Simulation summary

compound & space group & theory & volume [Å³/atom] \\
\hline
Ta5W & C2/m & DFT-LDA & 16.8 \\